Simulation summary

Crystal	Space group	System	Method	Lowest optical phonon at the zone centre (negative if imaginary) [cm⁻¹]
Ge₃SSe₅	P3m1	-	rVV10	19.36
K2TaBiO6	Fm-3m	-	r2SCAN meta-GGA	92.98
SrAg₃Si₂	P6/mmm	-	SevenNet-0 (machine-learned potential)	42.82
GaAlB2As4	Cm	-	r2SCAN meta-GGA	79.19
Sr₂TeBr₂	R3̄m	uniaxial strain ε = +2.25% along [0001]	MACE-MPA-0+D3(BJ) (machine-learned potential)	51.96
PtCl₃I	C2/m	-	r²SCAN+D3(BJ)	49.53
Rb2CsIrO6	Fm-3m	-	SevenNet-0 (machine-learned potential)	-86.33
ZrSn₂S₂Se₄	C2/m	under 2 GPa pressure	rVV10	28.31